Within DFT (r2SCAN), orthorhombic HfTa₅Mn₆ (Cmmm) is found to have a N(E_F) with SOC of 0.30 per eV per atom and a cohesion energy calculated with SO coupling of 5.36 eV per atom.
Within DFT (r2SCAN), orthorhombic Tb₃WB₇ (Cmcm) is found to have a N(E_F) with SOC of 0.14 per eV per atom.
Ta2Ni9Ag (P4/mmm) was studied in DFT (r2SCAN), where its N(E_F) with SOC equals 0.26 per eV per atom.
Within DFT (r2SCAN), tetragonal TaNiIr₂ (P4/mmm) is found to have a N(E_F) with SOC of 0.36 per eV per atom and a cohesion energy calculated with SO coupling of 6.80 eV per atom.